r²SCAN+rVV10 predicts that Nb3MnSe8 (#187) has a mean Bader basin volume (Mn) of 10.7 Å³, a mean Bader basin volume (Nb) of 13.9 Å³ and a mean Bader basin volume (Se) of 26.4 Å³. r²SCAN+rVV10 gives PaNiKTe3 (#11) a quadrupole coupling size (Ni) of 17.5 MHz and a highest NQR line (Ni) of 9.31 MHz. r²SCAN+U predicts that WNiDyNaO6 (#4) (remark: 4f levels left out) has a calculated least direct gap of 3.50 eV and a calculated band gap with spin-orbit coupling of 3.33 eV. r2SCAN predicts that apatite-type Sr10P6O24S (T/K = 300) has a cubic forces at classical thermal displacements percent of harmonic of 14. TM predicts that Mo2CaO5 (#11) (+3% biaxial strain parallel to (100)) has a density of states within about 0.4 eV of the Fermi level of 0.454 states/eV per atom. r2SCAN predicts that wurtzite-derived CdGeN2 has an electrons per atom (filled shells, Cd 4d) of 10, a band centre from the valence band top (filled shells, Cd 4d) of -7.07 eV, an electrons per atom (filled shells, Ge 4s) of 1.0, a band centre from the valence band top (filled shells, Ge 4s) of -10.68 eV, an electrons per atom (filled shells, Ge 4p) of 1.2 and a band centre from the valence band top (filled shells, Ge 4p) of -4.23 eV. HSE06 + SOC gives electrons in LaPS (#62) a Seebeck coefficient at 600 K (doping 1e+18 per cm³) of -440 μV/K, a Seebeck coefficient at 600 K (doping 1e+19 per cm³) of -248 μV/K and a Seebeck coefficient at 600 K (doping 1e+20 per cm³) of -87 μV/K. LAK gives OsN2 (Pnnm) (remark: doubtful: it includes the strain energy of another functional's geometry) an energy of formation of 0.50 eV/atom.